Compound	Space group	Method	r2SCAN Sommerfeld coefficient [mJ/(mol K²)]
Hf5VC6	C2/m	r²SCAN with the coupling to phonons	10.75
LaZn2Si2	I4/mmm	r²SCAN with the coupling to phonons	6.12
Ba3Ag2Au3	Cmcm	r²SCAN with the coupling to phonons	10.13
ZrNb2C3	P-3m1	r²SCAN with the coupling to phonons	7.38